At the DFT (r2SCAN) level, GaO6Sb3 (#2) shows a density of 5.23 g/cm³, an energy above competing phases of 43 meV/atom and a cohesive energy of 4.29 eV/atom. According to DFT (r2SCAN), MoZn5 (Cmmm) has a density of 8.33 g/cm³, an energy above competing phases of 54 meV/atom, a cohesive energy of 2.16 eV/atom and a states at Fermi level of 0.36 per eV per atom.